First-principles data

Within PBE+D3(BJ), BiSbTe$_{3}$ [R3m, rhombohedral] is found to have a unit cell volume (hexagonal axes, Z = 3) of 484.9 Å³.